DFT results

Q: What does GGA-PBEsol give for SrHfAu2 (space group P4/mmm)?
A: The unit-cell volume is 90.31 Å³ and the number of atoms in the cell is 4.

Q: What does r²SCAN give for Mg4Au5Ge (space group P4/mmm)?
A: The unit-cell volume is 176.3 Å³ and the number of formula units Z is 1.

Task: estimate the LAK result for karelianite (V<sub>2</sub>O<sub>3</sub>).
Answer: unit-cell volume (hexagonal axes) 310.8 Å³ and number of atoms in the cell 30

Task: estimate the PET-OMAD-S (machine-learned potential) result for Pd2Ge3 (space group P63/mmc).
Answer: unit-cell volume 171.9 Å³ and number of atoms in the cell 10

Task: estimate the vdW-DF-cx result for W3MoSe8 (space group P-6m2).
Answer: unit-cell volume 241.8 Å³ and number of formula units Z 1

Task: estimate the r²SCAN+rVV10 result for Bi1 Se4 Tl3 (space group I-43m).
Answer: unit-cell volume (16 atoms) 455.5 Å³

Task: estimate the MACE-MPA-0 (machine-learned potential) result for Co1 Mn1 Mo1 Zn1 (space group F-43m).
Answer: unit-cell volume 205.5 Å³, number of atoms in the cell 16 and volume per atom 12.84 Å³

Task: estimate the GGA-PBEsol result for Ru3 Si1 Y2 (space group R-3m).
Answer: unit-cell volume (hexagonal axes, Z = 3) 303.3 Å³ and volume per atom 16.85 Å³

Task: estimate the optB88-vdW result for Pb1 Sn1 (space group I-4m2).
Answer: unit-cell volume (4 atoms) 126.5 Å³

Q: What does GGA-PBEsol give for Bi1 Nb1 O4 (space group Cmc2<sub>1</sub>)?
A: The unit-cell volume (24 atoms) is 328.6 Å³.

Q: What does r²SCAN give for Co2 Nb1 Zn1 (space group Fm-3m)?
A: The unit-cell volume is 203.8 Å³ and the number of formula units Z is 4.

Q: What does r²SCAN give for Al3 B1 In2 N6 (space group Cm)?
A: The unit-cell volume is 266.1 Å³ and the number of atoms in the cell is 24.

Q: What does r²SCAN give for Au4 Mg1 Pu3 (space group Pmmm)?
A: The unit-cell volume is 178.0 Å³ and the number of formula units Z is 1.

Task: estimate the GGA-PBEsol result for B1 YN.
Answer: unit-cell volume (8 atoms) 114.4 Å³ and volume per atom 14.30 Å³

Task: estimate the GGA-PBEsol result for W2VGe2Si4 (space group C2/m).
Answer: unit-cell volume 246.1 Å³ and number of formula units Z 2

Q: What does PBEsol+D3(BJ) give for C<sub>6</sub>H<sub>12</sub>N<sub>2</sub>O<sub>4</sub> (space group P-1)?
A: The unit-cell volume is 190.1 Å³ and the number of formula units Z is 1.

Task: estimate the EAM (force field) result for Fe1 Pt5 (space group C2/m).
Answer: unit-cell volume (Z = 2) 171.2 Å³

Task: estimate the PET-OMAD-S (machine-learned potential) result for CaIr2SiGe (space group I4mm).
Answer: unit-cell volume (Z = 2) 170.2 Å³

Q: What does r²SCAN give for Ca2 Fe1 N3 (space group C2/c)?
A: The unit-cell volume is 641.3 Å³ and the number of formula units Z is 8.

Q: What does HSE give for double perovskite Cs2KBiF6?
A: The unit-cell volume is 908.0 Å³, the number of atoms in the cell is 40 and the volume per atom is 22.70 Å³.

Q: What does PET-OMat-S (machine-learned potential) give for Au4 Cu1 In2 Sn1 (space group Pmm2)?
A: The unit-cell volume (Z = 1) is 164.7 Å³.

Q: What does r²SCAN+D4 give for Cd1 Cl4 Hg3 (space group C2/m)?
A: The unit-cell volume is 873.6 Å³ and the number of formula units Z is 4.

Q: What does MS-B86bl give for A15 V3Si (space group Pm-3n)?
A: The unit-cell volume is 103.1 Å³ and the number of formula units Z is 2.

Task: estimate the SevenNet-l3i5 (machine-learned potential) result for As1 Ca1 Cs1 (space group P4/nmm).
Answer: unit-cell volume 233.8 Å³ and number of atoms in the cell 6

Task: estimate the GGA-PBE result for rock-salt ScAs (space group Fm-3m).
Answer: unit-cell volume (Z = 4) 164.9 Å³

Q: What does r²SCAN give for CoPt3Cu2 (space group P4/mmm)?
A: The unit-cell volume (6 atoms) is 80.64 Å³ and the volume per atom is 13.44 Å³.

Q: What does r²SCAN give for O3 Sn1 Zn2 (space group P3m1)?
A: The unit-cell volume is 82.46 Å³, the number of atoms in the cell is 6 and the volume per atom is 13.74 Å³.

Q: What does MACE-MPA-0 (machine-learned potential) give for Br4 Cl3 I1 In4 Tl4 (space group I4mm)?
A: The unit-cell volume is 1094 Å³ and the number of formula units Z is 2.

Task: estimate the CHGNet 0.3.0 (machine-learned potential) result for Cu1 Nd2 O4 (space group I4/mmm).
Answer: unit-cell volume 194.7 Å³ and number of formula units Z 2

Task: estimate the r²SCAN+rVV10 result for RuGaAl (space group P4/nmm).
Answer: unit-cell volume (6 atoms) 82.38 Å³

Task: estimate the DFT-LDA result for Cs2 Ga1 In1 Se4 (space group C2).
Answer: unit-cell volume 528.3 Å³ and number of atoms in the cell 16

Q: What does r²SCAN+rVV10 give for Cl2 F1 Mn1 Rb1 (space group R3m)?
A: The unit-cell volume (hexagonal axes) is 1076 Å³ and the number of atoms in the cell is 45.